We ran r²SCAN+U on rhombohedral KWF7 (R3, no. 146) and found that its unit cell volume (hexagonal axes) is 447.7 Å³, its number of formula units Z is 3 and its volume per atom is 16.58 Å³.